DFT results

We ran r2SCAN+rVV10 on the Sr-Ni-Pd compound Sr₈NiPd₂ (C2/m, No. 12) and found that its worst-axis resistivity scaling figure of merit ρ_0 × λ is 60.3 ×10⁻¹⁶ Ω m² and its current spin polarization is -16 %.

When the La-Pd-Al compound LaPdAl₁₁ (C2/m, No. 12) is calculated with r²SCAN, the bulk modulus B is 90 GPa.

When the Rh-Zn-Al compound Rh₃Zn₂Al (Cmmm, No. 65) is calculated with r²SCAN, the ε_2 at 3 eV excluding the intraband (Drude) term is 12 and the ε_2 at 5 eV excluding the intraband (Drude) term is 3.9.

We ran r²SCAN on the Ti-Zn-Al compound Ti₄Zn₃Al₂ (C2/m, No. 12) and found that its partial DOS of Ti 3d states at E_F per eV and Ti atom is 0.81, its partial DOS of Zn 3d states at E_F per eV and Zn atom is 0.015 and its partial DOS of Al 3p states at E_F per eV and Al atom is 0.19.

We ran LDA on NaLiH₂S₂ (Pm, No. 6) (remark: doubtful: it includes the strain energy of another functional's geometry) and found that its formation energy from the elements is -0.81 eV atom⁻¹.

When Mo₂VSe₂Te₄ (P3m1, No. 156) is calculated with rev-vdW-DF2, the magnetization M is 0.09 Bohr magnetons per atom.

When a sulfur–sulfur defect pair (S(N)–S(N)) in wurtzite AlN is calculated with HSE06, the E_b (positive = bound) for S(N)⁺ + S(N)⁺ ⇌ (S(N)-S(N))²⁺ is -0.59 eV, the E_b (positive = bound) for S(N)⁰ + S(N)⁺ ⇌ (S(N)-S(N))⁺ is -0.07 eV, the E_b (positive = bound) for S(N)⁰ + S(N)⁰ ⇌ (S(N)-S(N))⁰ is 0.14 eV and the E_b (positive = bound) for S(N)⁰ + S(N)⁰ + e⁻ ⇌ (S(N)-S(N))⁻ is 0.16 eV.

When cesium tin telluride (Cs₂SnTe₄) (Pnma, No. 62) is calculated with r2SCAN+rVV10 shifted to the HSE06 gap, the long-wavelength index of refraction is 2.98, the optical permittivity ε_opt is 8.87, the index of refraction at 589 nm is 3.77, the double refraction at long wavelengths is 0.389, the birefringence at 589 nm is 1.102 and the photon energy hν at the 1 per micron onset of direct absorption is 1.26 eV.

When Cd₃Sn₂Se₄Te (R3m, No. 160) (in the Pb₃Sn₂Se₄Te lattice) is calculated with HSE06, the computed E_g^dir is 0.901 eV.

When SrZnO2 (R-3m) is calculated with r²SCAN, the Zn–O nearest-neighbor distance is 1.74 Å and the Sr–O nearest-neighbor distance is 2.53 Å.

We ran r2SCAN+rVV10 on Y₄P₂Se (R3̄m, No. 166) and found that its phosphorus electric field gradient (V_zz) is 0.66 ×10²¹ V/m², its (V_xx − V_yy)/V_zz at the P site is 0.00, its selenium electric field gradient (V_zz) is 0.60 ×10²¹ V/m² and its (V_xx − V_yy)/V_zz at the Se site is 0.00.

When scandium iron germanide (Sc₂FeGe₂) (C2/m, No. 12) is calculated with r²SCAN, the formation energy from the elements is -0.68 eV atom⁻¹.